1. TiNb4Tc5 (P4/mmm): r2SCAN cell volume V 157.7 Å³, number of atoms in the cell 10, volume per atom 15.77 Å³
2. CsKNi2F6 (P4/mmm): PBE+U cell volume V (10 atoms) 142.9 Å³
3. SrGe4O9 (P321): HSE06 cell volume V 537.2 Å³, number of formula units Z 3
4. SiPN3 (Pna2_1): r2SCAN+rVV10 cell volume V 223.2 Å³, number of atoms in the cell 20
5. Nb3W3PtAl (R3): r2SCAN cell volume V (hexagonal axes) 393.4 Å³, number of formula units Z 3
6. InZrN2 (P4/mmm): PET-OMat-S (machine-learned potential) cell volume V (Z = 1) 51.52 Å³
7. USb2O6 (C2/m): PET-MAD-S 1.6+D3(BJ) (machine-learned potential) cell volume V (Z = 2) 266.8 Å³
8. Rb4Al3InBi4H4 (P3m1): PBEsol cell volume V 449.9 Å³, number of atoms in the cell 16